With r²SCAN, we obtain for the (010) surface plane of AlGe2Ho2 in Immm a surface energy of 1.17 J/m².
Calculations on the (001) surface plane of Hf10La6S20Se6Sn in C2/m with r²SCAN yield a surface energy of 0.12 J/m².